When AlBN2 (R3m, #160) (-3% (11-20) biaxial strain) is calculated with PBEsol, the strain along the (11-20) plane normal is 2.124 %.

We ran PBEsol on Ge5Si (P3m1, #156) (+1.5% (11-20) biaxial strain) and found that its strain along the (11-20) plane normal is -0.648 %.